First-principles data

Calculations on intermetallic Mn2Pd5Zn [Pbam] with r2SCAN+SOC yield a spin magnetisation of 0.90 T. Calculations on nickel silicide (Ni3Si2) [Fdd2] with DFT (r2SCAN) yield a main component Vzz of the EFG tensor at Si of 2.21 ×10²¹ V/m² and a Si quadrupolar asymmetry parameter ηQ of 0.81. With DFT (r2SCAN), we obtain for Sb2P5O16 [Pc] an effective electron mass at 11° to the a* axis of 4.5 m_0, a me*[010] of 14 m_0 and a conduction-band effective mass at 11° from the c axis of 18 m_0. Calculations on TaB2(10-11) (P6/mmm) on YF3(010) (Pnma) with r2SCAN+rVV10 with HSE06 band edges (remark: this method failed a lab check: a barrier's change between two metals on one substrate) yield a Schottky barrier height for electrons of 2.87 eV and a Schottky barrier height for holes of 7.44 eV. With DFT (r2SCAN), we obtain for intermetallic Co9AgCu2 [P-1] ((001) biaxial strain, ε = -1%) an electronic DOS in a window of about ±0.4 eV centered on the Fermi energy of 0.822 states/eV per atom, a spin polarization near EF of -69.55 % and a maximum local spin moment of 1.935 μ_B. With DFT (r2SCAN), we obtain for yttrium silver tungsten oxide (YAgW2O8) [P2/c] (calculated at 300 K) a κL along a in a single 100 nm grain of 1.3 W/mK, a grain-interior phonon thermal conductivity parallel to b at 100 nm grain size of 0.83 W/mK and a lattice thermal conductivity along the c axis within a single 100 nm grain of 1.2 W/mK. With DFT (r2SCAN), we obtain for intermetallic BaIn3Sn [Imm2] a spectral width of the indefinite-permittivity range of 0.18 eV and an average imaginary part of the interband relative permittivity (800–2500 nm) of 29. With PET-OMat-S (machine-learned potential), we obtain for Mn5Pb [Cmmm] a frequency of the lowest Γ-point optical mode (negative values denote imaginary frequencies) of 94.00 1/cm. With DFT (r2SCAN), we obtain for NiAsS [Pmn21] a DOS at the Fermi level of 0.46 per eV per atom. Measurements on PbNb2O6 (phase not stated) find a refractive index of 2.4 (at 671 nm, least principal value). Calculations on PbNb2O6 (lead niobate) [C2/m] with DFT (PBEsol) yield a relative permittivity εr (electronic contribution, averaged over directions) of 5.253 and a directionally averaged long-wavelength refractive index of 2.292. As measured, CaTiO3 (Pnma) has a static permittivity of 167.7 (298 K, at 1 kHz). With r2SCAN+D3(BJ)-ATM, we obtain for CaTiO3 (calcium titanium trioxide) [R-3] an εs of 17.7. Calculations on intermetallic Ru3Zn [P-6m2] with DFT (r2SCAN) yield a distance between nearest ruthenium atoms of 2.59 Å and a first-neighbor distance r(Ru–Zn) of 2.70 Å. With r2SCAN with the coupling to phonons, we obtain for titanium niobium carbide (TiNb2C3) [P-3m1] an electronic specific heat coefficient γ calculated with r2SCAN of 7.78 mJ/(mol K²). With r2SCAN+rVV10, we obtain for I4/mmm Ba2ZrO4(001) on Fm-3m PbTe(100) a W_sep of 0.505 J/m2, a smallest cross-interface atomic separation of 2.24 Å and an interface dipole Δ of -1.63 eV. With r2SCAN+rVV10 with HSE06 band edges, we obtain for H vacancy in C14H14N12O6Zn [P-1] (site 2i at 0.1 0.56 0.29) an E_ZPL (hole capture, initial charge -1) of 3.03 eV, a relaxation energy for hole capture in charge state -1 of 0.46 eV, a mean phonon energy of the q → q + 1 hole-capture transition with q = -1 of 152 meV, a classical barrier for nonradiative hole capture in charge state -1 of 3.63 eV, a vertical emission energy for radiative hole capture by the -1 state of 2.58 eV and a spectral width of the emission at T = 300 K (h⁺ capture, initial q = -1) of 0.62 eV. With DFT (r2SCAN), we obtain for amorphous Hf58Cu42 (remark: a learned potential made the glass; not converged) a thermopower at 300 K of 3.5 uV/K. Calculations on Ca4PS2Br [P2/m] with DFT (r2SCAN) yield a mean atomic volume of 24.7 Å³/atom. Calculations on barium copper germanide (BaCu2Ge) [P63/mmc] with hybrid DFT (HSE06) yield a calculated band gap of 0.00 eV. With DFT (PBEsol), we obtain for TlRbLi2Te2 [P4mm] (on the lattice of CsRbLi2Te2) a bulk modulus B0 of 11 GPa. Calculations on NaTlP2O6 [C2/c] with DFT (r2SCAN) yield a density of states effective mass for electrons of 1.0 m_0, an effective density of states in the conduction band at 300 K of 2.5e+19 cm⁻³, an energy offset of the second conduction band from the first of 0.39 eV, a hole effective mass of 2.8 m_0, an effective hole mass for density of states calculations of 5.0 m_0 and a NV (300 K) of 2.8e+20 cm⁻³. With r2SCAN+rVV10 with HSE06 band edges, we obtain for Mg_Li in sodium lithium copper bromide (NaLi2CuBr4) [I-42m] a (+1/0) donor level above the valence band of 3.12 eV, a (+1/0) donor level below the conduction band of 0.91 eV, a (0/-1) acceptor level above the valence band of 3.13 eV and a (0/-1) acceptor level below the conduction band of 0.90 eV. With hybrid DFT (HSE06), we obtain for C8H9NO2S [P-1] a calculated smallest direct gap of 4.23 eV and a calculated band-gap energy (incl. SOC) of 4.20 eV. Calculations on Hg3H2As2O8 [C2/c] with r2SCAN+rVV10 yield a magnitude of the As quadrupole coupling constant of 41.0 MHz and a highest nuclear quadrupole resonance frequency of arsenic of 22.6 MHz. Calculations on Rh2PtZn [I-4m2] with DFT (r2SCAN) yield a DOS at the Fermi level of 0.79 per eV per atom.